Computed values

Cs<sub>2</sub>RbPuBr<sub>6</sub> (space group P2<sub>1</sub>/c) by r2SCAN+U => local magnetic moment on Pu 4.81 Bohr magnetons
Co5Pd (space group C2/m) by r²SCAN => local magnetic moment on Pd 0.31 Bohr magnetons
Li<sub>2</sub>EuGeO<sub>2</sub>S<sub>2</sub> (space group C2) by r²SCAN => local magnetic moment on Eu 6.72 Bohr magnetons
VFe2Ru (space group F-43m) by r²SCAN => local magnetic moment on V -0.96 Bohr magnetons, local magnetic moment on Ru 0.78 Bohr magnetons
Co<sub>4</sub>Pt<sub>5</sub> (space group I4/mmm) by r²SCAN => local magnetic moment on Co 2.16 Bohr magnetons
VCr<sub>3</sub>Ni<sub>12</sub> (space group P4/mmm) by r²SCAN => local magnetic moment on V 0.24 Bohr magnetons
SrNi<sub>2</sub>Rh (space group R-3m) by r²SCAN => local magnetic moment on Ni 0.31 Bohr magnetons, local magnetic moment on Rh 0.27 Bohr magnetons
ZrNbRu<sub>2</sub> (space group P4/mmm) by r²SCAN => local magnetic moment on Zr -0.03 Bohr magnetons, local magnetic moment on Ru 0.21 Bohr magnetons
MgNiMnF<sub>6</sub> (space group P-31c) by r2SCAN+U => local magnetic moment on Ni -1.74 Bohr magnetons, local magnetic moment on Mn 4.31 Bohr magnetons
BiAlRhO<sub>6</sub> (space group P-31c) by r²SCAN => local magnetic moment on Rh 0.45 Bohr magnetons, local magnetic moment on O 0.07 Bohr magnetons
Rb<sub>2</sub>Mg<sub>3</sub>NpF<sub>12</sub> (space group R-3m) by r2SCAN+U => local magnetic moment on Np 2.64 Bohr magnetons
Ag<sub>2</sub>Ni<sub>2</sub>F<sub>7</sub> (space group Fd-3m) by r2SCAN+U => local magnetic moment on Ag 0.31 Bohr magnetons
Li<sub>6</sub>CrI<sub>8</sub> (space group I4/mmm) by r2SCAN+U+rVV10 => local magnetic moment on Cr 3.76 Bohr magnetons
FeV<sub>2</sub>S<sub>4</sub> (space group C2/m) by r²SCAN => local magnetic moment on Fe 3.34 Bohr magnetons, local magnetic moment on V -1.63 Bohr magnetons
Pu<sub>2</sub>Pt (space group Pnma) by r²SCAN => local magnetic moment on Pt -0.04 Bohr magnetons
V2Si2O7 (space group Fd-3m) by r2SCAN+U => local magnetic moment on V 1.58 Bohr magnetons
V<sub>3</sub>FeRu (space group C2/m) by r²SCAN => local magnetic moment on Fe 2.54 Bohr magnetons, local magnetic moment on Ru 0.24 Bohr magnetons
Mn<sub>2</sub>VGe (space group P4/mmm) by r²SCAN => local magnetic moment on Mn 3.45 Bohr magnetons, local magnetic moment on V -1.92 Bohr magnetons, local magnetic moment on Ge -0.05 Bohr magnetons
Eu<sub>2</sub>CmTaO<sub>6</sub> (space group P2<sub>1</sub>/c) by r²SCAN => local magnetic moment on Eu 6.67 Bohr magnetons, local magnetic moment on Cm -6.30 Bohr magnetons
Cl12Cu5Ir (space group C2/m, monoclinic) by r2SCAN+U+rVV10 => local magnetic moment on Ir 0.07 Bohr magnetons
Cr<sub>4</sub>Mn<sub>5</sub>Al (space group P4/mmm) by r²SCAN => local magnetic moment on Al -0.08 Bohr magnetons
Pb<sub>2</sub>NpS<sub>4</sub> (space group Pbam) by r2SCAN+rVV10 => local magnetic moment on Np 2.94 Bohr magnetons
Co<sub>2</sub>B (space group Pnma) by r²SCAN => local magnetic moment on B -0.09 Bohr magnetons
ZrTiSn (space group P4/nmm) by r²SCAN => local magnetic moment on Ti 0.88 Bohr magnetons
FrV(SO<sub>4</sub>)<sub>2</sub> (space group P-3) by r2SCAN+U => local magnetic moment on V 1.58 Bohr magnetons
Cr<sub>2</sub>NiRh<sub>6</sub> (space group Fmmm) by r²SCAN => local magnetic moment on Cr 2.45 Bohr magnetons, local magnetic moment on Ni -0.59 Bohr magnetons
CoPd4Al5 (space group P4/mmm) by r²SCAN => local magnetic moment on Co 1.01 Bohr magnetons
CrFeZn<sub>2</sub> (space group P4mm) by r²SCAN => local magnetic moment on Fe 2.85 Bohr magnetons
Sc<sub>6</sub>Sn<sub>2</sub>B (space group Fm-3m) by r²SCAN => local magnetic moment on Sc 0.18 Bohr magnetons, local magnetic moment on Sn -0.04 Bohr magnetons, local magnetic moment on B -0.12 Bohr magnetons
TlCrGeTe3 (space group P21/m) by r2SCAN+rVV10 => local magnetic moment on Cr 3.16 Bohr magnetons
Li2TlPuCl8 (space group Cmmm) by r2SCAN+rVV10 => local magnetic moment on Pu 4.66 Bohr magnetons
YNi9Cu2 (space group P4/mbm) by r²SCAN => local magnetic moment on Y -0.08 Bohr magnetons